Simulation summary

TiVF6 (Fm-3m); HSE06; high-frequency dielectric constant: 4.46; refractive index: 2.11; double refraction: 0.000; reflectance in the transparent region below the gap: 0.128; electronic polarisability: 15.3 Å³ per formula unit
BaPdInGe2 (I4mm); r2SCAN; V_zz(Ge): 10.4 ×10²¹ V/m²; asymmetry parameter η of the Ge EFG tensor: 0.74; absolute value of eQV_zz/h at the germanium nucleus: 49.4 MHz; max. NQR freq. (Ge): 7.87 MHz
SrPdNpSe3 (P21/m); r²SCAN+rVV10; V_zz(Sr): 2.09 ×10²¹ V/m²; asymmetry parameter η of the Sr EFG tensor: 0.51; absolute value of eQV_zz/h at the strontium nucleus: 15.4 MHz; max. NQR freq. (Sr): 2.52 MHz
Sr3Pd4Ge4 (Immm); r2SCAN; enthalpy of formation: -0.77 eV atom⁻¹
WMn4Ge4 (I4/m); r2SCAN; enthalpy of formation: 0.06 eV atom⁻¹
LaTa2NbN6 (P21/c); r²SCAN+rVV10; average volume per atom: 12.9 Å^3/atom
VS2/WSi2N4 monolayer contact; r²SCAN+rVV10 with HSE06 band edges (remark: this method failed a lab check: a barrier's change between two contacts, against spectra); n-type Schottky barrier: 2.34 eV; p-type Schottky barrier: 0.355 eV
SrMgAl4 (P6/mmm), -1% axial strain in the [11-20] direction; PET-MAD-S 1.6 (machine-learned potential); average volume per atom: 22.3 Å^3/atom
F-43m GaN(100) grown on F-43m ZnTe(100), coincidence cell 2; r²SCAN+rVV10; work of separation per unit area: 1.90 J/m2; shortest nearest-neighbour distance across the interface: 1.89 Å; dipole-induced potential shift at the interface: -0.511 eV
MoIrSi (Imma); HSE06; computed band-gap energy: 0.00 eV
Na3Li2RuO6 (C2/m); r2SCAN; magnetic moment at the Ru site: 0.57 μB
FeNi2Zn (I4/mmm); r2SCAN; energy width ΔE of the hyperbolic window: 0.00 eV; mean imaginary part of the interband dielectric function from 800 to 2500 nm: 23
Y2IrGa3 (Cm); r2SCAN (remark: metallic, and in good metals electrons carry most of the heat); κ_e at room temperature (Wiedemann–Franz, PBEsol): 16 W/m-K; ratio of bulk to shear moduli (K/G): 2.12; longitudinal wave velocity: 4.41 km s⁻¹; transverse elastic wave velocity v_t: 2.37 km s⁻¹; Debye sound velocity v_D: 2.65 km s⁻¹; Debye temperature: 292 K; amorphous limit of the lattice thermal conductivity: 0.70 W/m-K
MnV2Se4 (C2/m), T = 600 K; r2SCAN; intragranular κ_lat along the a axis (grain size 100 nm): 1.3 W/m-K; lattice contribution to the thermal conductivity along b within one grain of size 100 nm: 2.3 W/m-K; intragrain lattice thermal conductivity along c for a grain size of 100 nm: 1.8 W/m-K
H2AlBr5 (P1); r²SCAN+D3(BJ); electron effective mass: 0.43 m₀
Ba2Te3O8 (C2/c); r²SCAN + SOC; spin splitting ΔE_VB: 0.00 meV; spin-splitting coefficient α_VB: 0.00 eV Å; conduction-band spin splitting: 0.00 meV; conduction-band spin-splitting coefficient α: 0.00 eV Å
L12 FePt3 (Pm-3m), neutral Fe vacancy, Fe-rich; r2SCAN; formation energy of the unrelaxed defect: 1.71 eV; Δμ_tot: 5 μB
LiEu(SO4)2 (P-4n2); r2SCAN; absolute value of eQV_zz/h at the sulfur nucleus: 3.30 MHz; max. NQR freq. (S): 1.68 MHz
ordered BiTe0.5S2.5 (Cmcm); r²SCAN + SOC (remark: The undoped crystal's own electrons and holes change the coefficient by 10 μV/K or more up to 10¹⁹ per cm³ at 600 K and up to 10²⁰ at 900 K, and the second set's often at heavier doping and lower temperature too. Those values, of which some even have their sign reversed, hang on the gap, and on giving electrons and holes the same relaxation time. r2SCAN usually makes a gap too narrow. HSE06 gives these bands a gap of 0.59 eV); S_a (undoped, 300 K): -412 μV/K; S_a (undoped, 600 K): -261 μV/K; S_a (undoped, 900 K): -206 μV/K; intrinsic b-axis thermopower at room temperature: 274 μV/K; intrinsic b-axis thermopower at 600 K: 213 μV/K; intrinsic b-axis thermopower at 900 K: 199 μV/K
Fm-3m TiN(100) grown on P-4m2 AlInAs2(001) [zincblende (100)]; r²SCAN+rVV10; shortest nearest-neighbour distance across the interface: 2.52 Å; dipole-induced potential shift at the interface: -1.40 eV
NiIn(BO3)2 (P-1), (011) face, outermost layer O, subsurface O and NiInB2O2; r²SCAN+U; surface energy per unit area: 0.69 J/m2
MnRh (Pm-3m), +2.4% (110) biaxial strain; SCAN+rVV10; magnetic moment: 2.08 μB/atom
Rb2ScTe3O12 (R-3m); r2SCAN; bandgap calculated with spin–orbit coupling (SOC): 0.00 eV
Sb2SO6 (C2/c), -0.75% (010) biaxial strain; HSE06; computed band-gap energy: 4.35 eV